Calculated properties

r2SCAN gives SrIn2 in Imma an imaginary part of the dielectric constant due to interband transitions at 0.5 eV of 29, an imaginary part of the dielectric constant due to interband transitions at 0.75 eV of 30, an imaginary part of the dielectric constant due to interband transitions at 1 eV of 29, an imaginary part of the dielectric constant due to interband transitions at 1.25 eV of 26, an imaginary part of the dielectric constant due to interband transitions at 1.5 eV of 25 and an imaginary part of the dielectric constant due to interband transitions at 2 eV of 33.
r2SCAN predicts that rhombohedral Cu2Hf2Ti3 in R3m has a magnitude of the Hf spin magnetic moment with spin-orbit coupling of 0.15 Bohr magnetons.
r²SCAN+rVV10 gives tetragonal Ag2Sb2Sr in I4/mmm an average interband ε₂ between 800 and 2500 nm of 16.
r²SCAN+rVV10 predicts that the tetragonal MoSi2(101)/cubic BeSe(110) interface has a minimum atom–atom distance between film and substrate of 2.17 angstrom and a potential step due to the interface dipole of 0.365 eV.
r2SCAN gives triclinic FeMn2N4Ru in P1 a mean Bader charge on manganese atoms of 1.39 e, a mean Bader charge on iron atoms of 1.24 e, a mean Bader charge on ruthenium atoms of 1.12 e and a mean Bader charge on nitrogen atoms of -1.29 e.
r2SCAN predicts that tetragonal BO4V in I-4 (remark: signs depend on the cell's orientation) has an electronic contribution to the Pockels coefficient r13 of 2.44 pm/V, an electronic contribution to the Pockels coefficient r51 of 2.41 pm/V, an electronic contribution to the Pockels coefficient r63 of -1.25 pm/V and an electronic contribution to the Pockels coefficient r41 of -1.23 pm/V.
vdW-DF-cx gives SrCaO2 in P4/mmm (on the lattice of CaCdO2) a lowest optical-branch frequency at the BZ center (negative for an imaginary mode) of 133.5 cm⁻¹.
r2SCAN predicts that orthorhombic FeGa5Rh6 in Cmmm has a mean Bader basin volume V_Bader of Fe of 10.1 Å³, a mean Bader basin volume V_Bader of Rh of 16.3 Å³ and a mean Bader basin volume V_Bader of Ga of 10.8 Å³.
r2SCAN predicts that rhombohedral As3La8S4Se in R-3m has a temperature coefficient of resistance (TCR) at 300 K of 0.36 % per K, an electrical resistivity at 77 K of 4.6 micro-ohm cm, an electrical resistivity ρ at 300 K of a 8 nm wire oriented along the most favourable of the three axes of 51 micro-ohm cm, a current-weighted average electron MFP ⟨ℓ⟩ at 300 K of 8.0 nm, a transport relaxation time τ_tr (Drude model, 300 K) of 13 fs and an electron thermal conductivity k_e at 300 K (WF law) of 27 W m⁻¹ K⁻¹.
r2SCAN gives cubic Ag3Pd in Pm-3m an optical dielectric constant (real part, 633 nm) of -10 and an imaginary part of the dielectric function at 633 nm of 11.
r2SCAN gives La3PdGa5 in P-62m an electronic DOS in a window of about ±0.2 eV centered on the Fermi energy of 0.503 states/eV per atom.
r2SCAN gives Al5AsSb4 in Imm2 (at 0.5 GPa) a cell volume per atom of 27.9 Å3/atom.